Formula & Space group & Method & Result & experimental value \\
\hline
Al1 Ca1 Cu1 & Imma, No. 74 & r²SCAN & shear modulus G 44 GPa; Young's modulus 107 GPa & - \\
O8 Si1 Ti3 & P2$_{1}$/m, No. 11 & r²SCAN+U & shear modulus G 92 GPa; Young's modulus 232 GPa & - \\
F10 Se2 Sr1 & C2/c, No. 15 & r²SCAN+rVV10 & shear modulus G 14.9 GPa; Young's modulus 38.6 GPa; Poisson coefficient 0.30; mass density 4.28 g cm⁻³; bulk modulus (K) 29.4 GPa; universal anisotropic index 1.4 & - \\
In2 S4 Sc1 & Cmmm, No. 65 & r²SCAN+rVV10 & shear modulus G 33 GPa; Young's modulus 85 GPa & - \\
Ca2 Ge2 Pb1 & P4/mbm, No. 127 & r²SCAN & shear modulus G 25 GPa; Young's modulus 64 GPa & - \\
LaZrAsO & P4/nmm & r²SCAN & shear modulus G 36.7 GPa; Young's modulus 95.5 GPa; Poisson coefficient 0.30; mass density 6.28 g cm⁻³; bulk modulus (K) 78.4 GPa; universal anisotropic index 0.21 & - \\
NaNbO$_{3}$ (sodium niobate) & R3c, No. 161 & PBEsol & shear modulus G 52 GPa; Young's modulus 136 GPa & - \\
Co13 Ga3 & Amm2, No. 38 & r²SCAN & shear modulus G 79 GPa; Young's modulus 208 GPa & - \\
Cs3 F7 Mn1 & P4/mbm, No. 127 & r²SCAN+U & shear modulus G 11.0 GPa; Young's modulus 29.1 GPa; Poisson coefficient 0.32; mass density 4.49 g cm⁻³; bulk modulus (K) 26.1 GPa; universal anisotropic index 1.9 & - \\
Nb5Ru6Pt & Immm & r²SCAN & shear modulus G 83.2 GPa; Young's modulus 225 GPa; Poisson coefficient 0.35; mass density 11.2 g cm⁻³; bulk modulus (K) 255 GPa; universal anisotropic index 0.19 & - \\
C16H17NO & P21 & r²SCAN+rVV10 & shear modulus G 6.6 GPa; Young's modulus 17.0 GPa; Poisson coefficient 0.28; mass density 1.32 g cm⁻³; bulk modulus (K) 13.0 GPa; universal anisotropic index 0.46 & - \\
YZrCu2Ga2 & P-6m2 & r²SCAN & shear modulus G 65.3 GPa; Young's modulus 162 GPa; Poisson coefficient 0.24; mass density 6.91 g cm⁻³; bulk modulus (K) 102 GPa; universal anisotropic index 0.18 & - \\
B6 Mo1 Sc2 & P6/mmm, No. 191 & r²SCAN & shear modulus G 231 GPa; Young's modulus 522 GPa; Poisson coefficient 0.13; mass density 4.96 g cm⁻³; bulk modulus (K) 232 GPa; universal anisotropic index 0.26 & - \\
Ga2 Sn1 Tc1 & P$\bar{4}$2$_{1}$m, No. 113 & r²SCAN+rVV10 & shear modulus G 64 GPa; Young's modulus 163 GPa & - \\
Al2 Au7 Cu1 & I4/mmm, No. 139 & r²SCAN & shear modulus G 19.1 GPa; Young's modulus 54.5 GPa; Poisson coefficient 0.43; mass density 14.2 g cm⁻³; bulk modulus (K) 129 GPa; universal anisotropic index 5.1 & - \\
Bi12 Ge1 O20 & I23, No. 197 & r²SCAN & shear modulus G 33 GPa; Young's modulus 84 GPa & shear modulus 34.95 GPa (cubic, single crystal, 295 K, Hill average of single-crystal constants, adiabatic, resonance), Young's modulus 82 GPa \\